First-principles data

When the (001) facet of orthorhombic titanium oxybromide (TiOBr) in Pmmn, #59 (terminated by Br over Ti) is calculated with r²SCAN+U+rVV10, the cleavage energy is 15.6 meV/Å² and the tensile surface stress averaged over directions is 0.0 N/m.

We ran r²SCAN+rVV10 on monoclinic PbBaTl2Cl6 in P21/c, #14 and found that its mean Bader charge (Tl) is 0.75 e, its mean Bader charge (Ba) is 1.61 e, its mean Bader charge (Pb) is 1.34 e and its mean Bader charge (Cl) is -0.74 e.

We ran r²SCAN with HSE06 band edges on Sr on Ag's site in AgBi3O2(PO4)2 in P1 and found that its transition level above valence band (+1/0) is 2.80 eV and its transition level below conduction band (+1/0) is 0.92 eV.

When trigonal Pt3ZrMg2 in P-3m1, #164 is calculated with r2SCAN meta-GGA, the density of states within about 0.4 eV of the Fermi level is 0.458 states/eV per atom.

We ran r2SCAN meta-GGA on cubic RuCoTiSi in F-43m, #216 and found that its permittivity at 633 nm (ε1) is 16 and its permittivity at 633 nm (ε2) is 13.

When orthorhombic AuPdHf in Cmmm, #65 is calculated with r2SCAN meta-GGA, the mean Bader basin volume (Hf) is 12.8 Å³, the mean Bader basin volume (Pd) is 19.0 Å³ and the mean Bader basin volume (Au) is 20.8 Å³.

When unstrained CaWO4 (I41/a) is measured, the electronic permittivity is 3.4 (in the basal plane). When unstrained CaWO4 (scheelite, I41/a) is measured, the refractive index is 1.92 (at 589 nm, mean index). We ran r2SCAN meta-GGA on monoclinic calcium tungstate (CaWO4) in P2/c, #13 (biaxially strained by +1.6% in the (100) plane, cell otherwise fixed) and found that its lowest optical phonon at the zone centre (negative if imaginary) is 66.44 cm⁻¹, its mean electronic relative permittivity is 3.853 and its long-wavelength refractive index (mean over directions) is 1.963.

We ran r²SCAN shifted to the HSE06 gap on orthorhombic K2HgBr2O12N2 in Pnnm, #58 and found that its refractive index at 589 nm (along a) is 1.79, its refractive index at 589 nm (along b) is 1.66 and its refractive index at 589 nm (along c) is 1.84.

When LaEuTe4 in P4mm is calculated with r²SCAN+rVV10, the magnetic moment is 1.09 μB/atom.

When cubic AlRuCrV in F-43m, #216 is calculated with r2SCAN meta-GGA, the colour CIELAB (L*) is 76, the colour CIELAB (a*) is 1, the colour CIELAB (b*) is -1 and the colour CIELAB (C*) is 2.

We ran r²SCAN+rVV10 on triclinic PdTlH2Cl8 in P-1, #2 and found that its magnetic moment is 0.00 μB/atom.

We ran r²SCAN+rVV10 with HSE06 band edges on TiO2(100) [P42/mnm]/GdTaO4(010) (remark: 4f levels left out) and found that its valence offset (film less substrate) is 0.496 eV and its conduction offset (film less substrate) is -1.73 eV.

When trigonal WTi2S2Se4 in P3m1, #156 is calculated with rev-vdW-DF2, the calculated band gap is 0.00 eV.

When BaBiSb in Cmcm is calculated with r²SCAN+rVV10, the states at Fermi level with spin-orbit coupling is 0.39 per eV per atom.

When V6GeSi in Pm-3 is calculated with r2SCAN meta-GGA, the log moment slope with log volume is 0.49 and the hydrostatic bulk modulus is 201 GPa.

We ran HSE06 hybrid DFT on a nickel atom occupying a platinum lattice site in cubic rubidium hexachloroplatinate (Rb2PtCl6) in Fm-3m, #225 (remark: further charges may be stable) and found that its transition level above valence band (0/-1) is 1.85 eV, its transition level below conduction band (0/-1) is 1.31 eV, its transition level above valence band (-1/-2) is 2.79 eV and its transition level below conduction band (-1/-2) is 0.37 eV.